Calculated properties

Compound	Symmetry	System	Theory	Remark	Result
Cd(0001) on Sn-ended orthorhombic perovskite-structured SrSnO₃(010)	-	-	r2SCAN+rVV10 with HSE06 band edges	-	Ec − EF at the interface 0.66 eV
Li₂Mg₂Si₄O₁₁	P-1	-	r²SCAN	-	r.m.s. amplitude of vibration of lithium parallel to the a axis at 298 K 0.151 Å; u_rms(Li) along b at 298 K 0.160 Å; square root of the c-axis mean-square displacement (MSD) of Li at 298 K 0.129 Å; r.m.s. amplitude of vibration of magnesium parallel to the a axis at 298 K 0.092 Å; u_rms(Mg) along b at 298 K 0.092 Å; square root of the c-axis mean-square displacement (MSD) of Mg at 298 K 0.068 Å
GaAl₃N₄	Pm	vacancy on the nitrogen sublattice, crystallographic site 1a located at 0.88, 0, 0.34	DD-RSH-CAM	further charges may be stable	transition level ε(0/−) measured from the VBM 5.00 eV; transition level ε(0/−) measured down from the CBM 0.70 eV
KTlO2	R-3m	Ba on K's site, in the growth that favours it most	r2SCAN with HSE06 band edges	further charges may be stable	energy of formation for net charge +1 with the electron chemical potential at the VBM -1.50 eV
Cs₂CaHgF₆	Fm-3m	-	HSE	-	calculated minimum direct band gap 5.84 eV; calculated electronic band gap Eg with SOC included 5.37 eV
Sc₄CoGa₃	P4/mmm	-	r²SCAN	-	Co-site Vzz 1.92 ×10²¹ V/m²; quadrupole asymmetry parameter for cobalt 0.00; unsigned quadrupole coupling constant (QCC) of Co 19.5 MHz; highest zero-field quadrupole resonance frequency of the Co nuclei 4.18 MHz
BaSi7P10	P1	electrons	r2SCAN+SOC	The undoped crystal's own electrons and holes change the coefficient by 10 μV/K or more up to 10¹⁸ per cm³ at 900 K, and the second set's often at heavier doping and lower temperature too. Those values hang on the gap, and on giving electrons and holes the same relaxation time. r2SCAN usually makes a gap too narrow. HSE06 gives these bands a gap of 1.38 eV	thermopower S with 1e+18 carriers/cm³ at 600 K -560 μV K⁻¹; thermopower S with 1e+19 carriers/cm³ at 600 K -366 μV K⁻¹; thermopower S with 1e+20 carriers/cm³ at 600 K -196 μV K⁻¹; thermopower S with 1e+21 carriers/cm³ at 600 K -74 μV K⁻¹
Co₂AsO₄Cl	P2₁/m	silicon on the arsenic site, 1 out of 4	HISS	-	calculated energy gap between occupied and unoccupied states 1.862 eV; total magnetic moment per cell 25 μ_B; maximum spin magnetic moment on a single atom 3.092 μ_B